Task: estimate the DFT-r2SCAN result for tetragonal LaPtAs in I41md, #109.
Answer: total moment μ_tot 0.00 μB per formula unit

Q: What does r²SCAN+rVV10 give for Sc6GaTe3S2 in C2/m?
A: The magnetic moment is 0.00 μB per formula unit.

Q: What does DFT-r2SCAN give for orthorhombic ZrTa2B2C in Cmmm, #65?
A: The magnetic moment is 0.00 μB/formula unit.

Task: estimate the DFT-r2SCAN result for trigonal strontium nickel niobate in P-3m1, #164 (remark: other calculations of this phase find no net moment).
Answer: magnetic moment 2.00 μB per formula unit

Task: estimate the DFT-r2SCAN result for orthorhombic perovskite lutetium cobaltite.
Answer: net magnetic moment per f.u. 0.00 μB

Q: What does HSE03 give for orthorhombic RuTaO4 in Cmmm, #65?
A: The net magnetic moment per f.u. is 1.01 μB.

Task: estimate the DFT-r2SCAN result for orthorhombic Cs4AuSb in Cmcm, #63.
Answer: total magnetic moment per formula unit 0.00 μB

Task: estimate the HSE12s result for rhombohedral CrAlF6 in R-3, #148.
Answer: total spin moment 3.00 μB/formula unit

Task: estimate the r²SCAN+rVV10 result for hexagonal Be3BN3 in P63, #173.
Answer: net moment 0.00 μB/formula unit

Task: estimate the DFT-r2SCAN result for cubic Tl2VF6 in Fm-3m, #225 (remark: another spin order may be lower).
Answer: magnetic moment 1.00 μB per formula unit

Q: What does DFT-r2SCAN give for trigonal dititanium oxide in P-3m1, #164?
A: The total spin moment is 0.00 μB/formula unit.

Task: estimate the DFT-r2SCAN result for tetragonal WFePt4 in P4/mmm, #123.
Answer: magnetic moment per formula unit 0.00 μB

Task: estimate the PBE+U result for monoclinic NaAgCoO2 in C2/m, #12.
Answer: magnetic moment 0.00 μB per formula unit

Task: estimate the r²SCAN+rVV10 result for CuHgO2 in Imma.
Answer: magnetic moment per formula unit 0.00 μB

Task: estimate the DFT-r2SCAN result for TiNi27Si26 in Pm-3m.
Answer: magnetic moment 0.00 μB/formula unit

Q: What does DFT-r2SCAN give for Cu2GaVS4 in I-4 (remark: another spin order may be lower)?
A: The net magnetic moment is 2.0 μB/formula unit.

Task: estimate the rev-vdW-DF2 result for hexagonal InGe2Br4F3 in P-6m2, #187.
Answer: net magnetic moment 0.00 μB/formula unit

Task: estimate the DFT-r2SCAN result for tetragonal zinc metavanadate in I4/mmm, #139.
Answer: net magnetic moment 0.00 μB/formula unit

Q: What does DFT-PBEsol give for orthorhombic Fe2PtPd in Pmmm, #47 (remark: another spin order may be lower)?
A: The magnetic moment per formula unit is 6.53 μB.

Q: What does r²SCAN+rVV10 give for FrMnTe2 in C2/c?
A: The net moment is 4.0 μB/formula unit.

Q: What does DFT-HSE06 give for orthorhombic Cu3Co in Pmmm, #47 (remark: another spin order may be lower)?
A: The total magnetic moment is 1.90 μB/formula unit.

Q: What does DFT-r2SCAN give for cubic IrPSe in P213, #198?
A: The magnetic moment per formula unit is 0.00 μB.

Q: What does DFT-PBEsol give for tetragonal RbBiV2O6 in I-42m, #121 (remark: another spin order may be lower)?
A: The total spin moment is 0.66 μB/formula unit.

Q: What does r²SCAN+rVV10 give for triclinic CaHg3As6O18Br2 in P1, #1?
A: The net magnetic moment is 0.00 μB per formula unit.

Q: What does DFT-r2SCAN give for orthorhombic Zr4Cd2Pb in Cmmm, #65?
A: The magnetic moment per formula unit is 0.00 μB.

Q: What does DFT-r2SCAN give for rhombohedral Sr2Cd(PO4)2 in R3, #146?
A: The net magnetic moment per f.u. is 0.00 μB.

Q: What does DFT-HSE06 give for monoclinic BiMoSbO6 in C2, #5?
A: The magnetic moment is 0.00 μB per formula unit.

Task: estimate the r²SCAN+U result for hexagonal Sr4Mn3O9 in P-6, #174.
Answer: magnetic moment 0.00 μB per formula unit

Task: estimate the DFT-r2SCAN result for rhombohedral La2Mg3Ge3 in R-3m, #166.
Answer: magnetic moment 0.00 μB/formula unit

Q: What does DFT-PBEsol give for orthorhombic FeMn4CoPt4 in Amm2, #38 (remark: another spin order may be lower)?
A: The net magnetic moment per f.u. is 15.63 μB.

Q: What does DFT-PBEsol give for tetragonal Fe4Pt3Ni in I4/mmm, #139 (remark: another spin order may be lower)?
A: The total spin moment per formula unit is 12.92 μB.

Q: What does DFT-r2SCAN give for rhombohedral LuFe2O4 in R-3m, #166?
A: The total spin moment is 0.00 μB/formula unit.